[r²SCAN] ZnLa2 (#123): total magnetic moment = 0.00 μB/formula unit
[LDA] V3MgN (#221): magnetic moment per formula unit = 0.00 μB